Simulation summary

Na6MnTe4 (P63mc)
functional: r2SCAN+rVV10
rms displacement along one axis at 0 K (Na): 0.080 Å
rms displacement along one axis at 0 K (Mn): 0.052 Å
rms displacement along one axis at 0 K (Te): 0.047 Å

BiOSbSr4 (I4mm, tetragonal)
functional: r2SCAN+rVV10
rms displacement along one axis at 0 K (Sr): 0.045 Å
rms displacement along one axis at 0 K (Bi): 0.036 Å
rms displacement along one axis at 0 K (Sb): 0.040 Å
rms displacement along one axis at 0 K (O): 0.066 Å

Cs2NaYSb2 (Ibam)
functional: r2SCAN+rVV10
rms displacement along one axis at 0 K (Cs): 0.053 Å
rms displacement along one axis at 0 K (Na): 0.075 Å
rms displacement along one axis at 0 K (Y): 0.043 Å
rms displacement along one axis at 0 K (Sb): 0.045 Å

Ca2HfS5Zn (Cmc21, orthorhombic)
functional: DFT-r2SCAN
rms displacement along one axis at 0 K (Ca): 0.056 Å
rms displacement along one axis at 0 K (Zn): 0.050 Å
rms displacement along one axis at 0 K (Hf): 0.035 Å
rms displacement along one axis at 0 K (S): 0.051 Å

Al4O8Si (C2/m, monoclinic)
functional: DFT-r2SCAN
rms displacement along one axis at 0 K (Al): 0.041 Å
rms displacement along one axis at 0 K (Si): 0.040 Å
rms displacement along one axis at 0 K (O): 0.049 Å

Cu2MnGaSe4 (I-4)
functional: DFT-r2SCAN
rms displacement along one axis at 0 K (Cu): 0.052 Å
rms displacement along one axis at 0 K (Mn): 0.050 Å
rms displacement along one axis at 0 K (Ga): 0.045 Å
rms displacement along one axis at 0 K (Se): 0.044 Å

K2O7Pu2 (C2/c, monoclinic)
functional: DFT-r2SCAN
rms displacement along one axis at 0 K (K): 0.064 Å
rms displacement along one axis at 0 K (Pu): 0.027 Å
rms displacement along one axis at 0 K (O): 0.065 Å

ZnMn2F6 (P42/mnm)
functional: r2SCAN+U
rms displacement along one axis at 0 K (Zn): 0.043 Å
rms displacement along one axis at 0 K (Mn): 0.045 Å
rms displacement along one axis at 0 K (F): 0.066 Å

Ba(OH)2·H2O (Pmc21, orthorhombic)
functional: r2SCAN+rVV10
rms displacement along one axis at 0 K (Ba): 0.039 Å
rms displacement along one axis at 0 K (O): 0.074 Å
rms displacement along one axis at 0 K (H): 0.141 Å